DFT results

At the r2SCAN level, Mg3MnPd12 (No. 123) shows a mean Bader charge (Mg) of 1.62 e, a mean Bader charge (Mn) of 0.98 e and a mean Bader charge (Pd) of -0.49 e.

According to r²SCAN+rVV10, C3H6NO5PZn (No. 14) has an electron mass (at 6° from the normal to the ab plane) of 1.9 m_e, an electron mass (along b) of 3.2 m_e and an electron mass (at 6° from a) of 11 m_e.

According to r²SCAN+rVV10 with HSE06 band edges, P replacing S (P(S)) in hexagonal CdS (under the most favorable growth conditions for the defect) (remark: further charges may be stable) has a formation energy with Fermi level at valence band top (charge +3) of 0.38 eV, a formation energy with Fermi level at valence band top (charge +2) of 0.80 eV, a formation energy with Fermi level at valence band top (charge +1) of 1.10 eV, a formation energy with Fermi level at valence band top (charge 0) of 1.41 eV and a formation energy with Fermi level at valence band top (charge -1) of 2.27 eV.

According to r2SCAN, FeCo4Ga (No. 12) has a bulk modulus of 181 GPa.

According to r2SCAN, PtAu2Zn (No. 99) has a unscreened plasma energy of free electrons of 7.41 eV, a least unscreened plasma energy over polarisations of 7.17 eV, a plasmonic quality −ε1/ε2 at 633 nm of 1.0, a sunlight absorbed by an opaque piece of 28 %, a daylight through a 10 nm film of 36 % and a width of hyperbolic range of 0.00 eV.

According to r2SCAN, Pb3CuGe5O14 (No. 15) has a density of 6.67 g/cm³.

At the PBEsol level, Mg5Sc3 (No. 139) shows a volume of 22.4 Å³ per atom.

At the r2SCAN level, PdAlO2 (No. 166) shows a plasma frequency of 4.04 eV, a rms Fermi velocity of 7.69 ×10⁵ m/s, a resistivity times mean free path of 23.2 ×10⁻¹⁶ Ω m², a lowest plasma frequency of 1.08 eV, a highest plasma frequency of 4.88 eV and a resistivity times mean free path along best axis of 15.9 ×10⁻¹⁶ Ω m².